Simulation summary

| crystal | space group | system | theory | theoretical E$_g$ [eV] | expt. |
|---|---|---|---|---|---|
| tetragonal C$_{29}$H$_{32}$N$_4$O$_4$ | I$\bar{4}$, No. 82 | - | HSE06 | 4.15 | - |
| Ni2Pd2Au3In2 | P-1 | P-1 order with 43% unlike pairs | r2SCAN+rVV10 | 0.00 | - |
| cubic IrPTe | P2$_1$3, No. 198 | - | HISS | 1.86 | - |
| hexagonal ReNi$_7$ | P$\bar{6}$m2, No. 187 | - | r2SCAN | 0.00 | - |
| cubic Cs$_2$PCl$_6$ | Fm$\bar{3}$m, No. 225 | - | r2SCAN+rVV10 | 0.09 | - |
| GaAl4N2As3 | I-4m2 | at 6 GPa | HSE06 | 0.00 | - |
| tetragonal LiInSe$_2$ | I$\bar{4}$2d, No. 122 | keeping the LiGaSe$_2$ lattice | WC | 1.68 | unstrained LiInSe2 (Pna21): band gap = 2.85 eV |
| orthorhombic NbO$_2$I | Pnma, No. 62 | two-dimensional structure, 1 monolayer | HSE06+D3(BJ) | 1.76 | - |
| monoclinic C$_2$H$_{12}$FN$_6$O$_3$P | Cm, No. 8 | - | HSE06 | 6.50 | - |
| tetragonal Ag$_3$BiSe$_4$ | I$\bar{4}$2m, No. 121 | - | r2SCAN+SOC | 0.00 | - |
| orthorhombic NaIn$_2$SbN$_4$ | Pmn2$_1$, No. 31 | - | HSE06 | 1.62 | - |
| Ba3MgGe2 | Ibam | - | HSE06 | 0.48 | - |
| hexagonal Cs$_3$Y$_2$I$_9$ | P6$_3$/mmc, No. 194 | - | HSE06 | 3.44 | - |
| monoclinic C$_8$H$_{14}$CuN$_4$O$_6$ | P2$_1$, No. 4 | - | HSE06 | 4.17 | - |
| monoclinic ordered NiGe$_{0.75}$Si$_{0.25}$ | Pm, No. 6 | - | HSE06 | 0.00 | - |
| rhombohedral CdAl$_4$As$_4$Se | R3m, No. 160 | - | HSE06+D3 | 2.18 | - |
| CaLaS2 | P4/mmm | (110) surface, 11.5 Å film | HSE06 | 0.00 | - |
| orthorhombic SnSiP | Cmcm, No. 63 | - | r2SCAN+rVV10 | 0.00 | - |
| rhombohedral Na$_2$Sn(OH)$_6$ | R$\bar{3}$, No. 148 | - | r2SCAN+rVV10 | 4.19 | - |
| trigonal ZnBeS$_2$ | P3m1, No. 156 | - | HSE06 | 4.22 | - |
| HfSi3C4 | P-4m2 | on the lattice of TiSi3C4 | HSE06 | 1.29 | - |
| monoclinic ZrTeSe$_4$ | C2/m, No. 12 | biaxial ε$_∥$ = -3%, (100) plane | GW (G₀W₀@r2SCAN) | 0.82 | - |
| monoclinic La$_6$SbAs$_3$P$_2$ | C2/m, No. 12 | - | r2SCAN+rVV10 | 0.00 | - |
| CoGeSi | F-43m | - | r2SCAN+rVV10 | 0.00 | - |